Simulation summary

With r²SCAN, we obtain for Zn2Pt3Fe [P4/mmm, tetragonal] a magnetic moment per atom of 0.64 μB per atom.
With r²SCAN, we obtain for Ta6Hf2N9 [P-6m2, hexagonal] a magnetic moment per atom of 0.00 μB per atom.
Calculations on PtRhFeNb [Pmmm, orthorhombic] with r²SCAN yield a magnetic moment per atom of 0.47 μB per atom.
With PBEsol, we obtain for a (110)-oriented NiPt2CoFe6 surface [P4mm, tetragonal] (film thickness 5.8 Å) a magnetic moment per atom of 2.03 μB per atom.
With r2SCAN+U, we obtain for Ni4ZnCu3O12 [Im-3, cubic] a magnetic moment per atom of 0.15 μB per atom.
With r²SCAN, we obtain for Ni6BaP2 [P4/mmm, tetragonal] a magnetic moment per atom of 0.20 μB per atom.
With r²SCAN, we obtain for Cu2Pd5La4 [P2/m, monoclinic] a magnetic moment per atom of 0.00 μB per atom.
With r²SCAN, we obtain for La3Ba2AsSe2S2 [I4/mmm, tetragonal] a magnetic moment per atom of 0.00 μB per atom.
With optB86b-vdW, we obtain for 6H-SiC [P63mc] a magnetic moment per atom of 0.00 μB per atom.
Calculations on Hf2ZrCo9 [R-3m] with r²SCAN yield a magnetic moment per atom of 0.93 μB per atom.
Calculations on Co4Hf3Mg [R-3m, rhombohedral] with r²SCAN yield a magnetic moment per atom of 0.27 μB per atom.
Calculations on Os2MnF12 [P-1, triclinic] with r2SCAN+U+rVV10 yield a magnetic moment per atom of 0.00 μB per atom.
With rev-vdW-DF2, we obtain for molybdic oxide [P-1, triclinic] a magnetic moment per atom of 0.00 μB per atom.
Calculations on Na3Cr2SbTe6 [C2/m] with r2SCAN+rVV10 yield a magnetic moment per atom of 0.50 μB per atom.
Calculations on NiFeSb4 [P2_1/c, monoclinic] with r²SCAN yield a magnetic moment per atom of 0.00 μB per atom.
With r²SCAN, we obtain for Al2Zr5B8 [P-3m1, trigonal] (remark: the magnetic order is undecided) a magnetic moment per atom of 0.04 μB per atom.